Crystal  Symmetry  Functional  Result
AlMoB MAB phase  Cmcm  HSE06 + SOC  undoped conductivity over relaxation time (a, 300 K) 360 ×10¹⁸ per Ω m s; undoped conductivity over relaxation time (a, 600 K) 350 ×10¹⁸ per Ω m s; undoped conductivity over relaxation time (a, 900 K) 350 ×10¹⁸ per Ω m s; undoped conductivity over relaxation time (b, 300 K) 48 ×10¹⁸ per Ω m s; undoped conductivity over relaxation time (b, 600 K) 49 ×10¹⁸ per Ω m s; undoped conductivity over relaxation time (b, 900 K) 52 ×10¹⁸ per Ω m s
Cd₅Te₄Se  P3m1  HSE06 + SOC  undoped conductivity over relaxation time (600 K) 0.00034 ×10¹⁸ per Ω m s; undoped conductivity over relaxation time (900 K) 0.010 ×10¹⁸ per Ω m s
InAgSeS  I2₁2₁2₁  HSE06 + SOC  undoped conductivity over relaxation time (a, 900 K) 0.0027 ×10¹⁸ per Ω m s; undoped conductivity over relaxation time (b, 900 K) 0.0024 ×10¹⁸ per Ω m s; undoped conductivity over relaxation time (c, 900 K) 0.0027 ×10¹⁸ per Ω m s
BiBaSe₂F  P4/nmm  HSE06 + SOC  undoped conductivity over relaxation time (300 K) 0.00031 ×10¹⁸ per Ω m s; undoped conductivity over relaxation time (600 K) 0.11 ×10¹⁸ per Ω m s; undoped conductivity over relaxation time (900 K) 0.96 ×10¹⁸ per Ω m s